Calculated properties

| Crystal | Symmetry | Functional | Absorption of a small sphere in water (400 to 700 nm) [μm²/μm³] | Absorption of a small sphere in water (700 to 1350 nm) [μm²/μm³] |
|---|---|---|---|---|
| orthorhombic Ga1 Ge1 La1 Sr1 | Amm2 | DFT (r2SCAN) | 14 | 5.4 |
| tetragonal Ba2 Ge1 Mg4 Si3 | P-4m2 | DFT (r2SCAN) | 10 | 10 |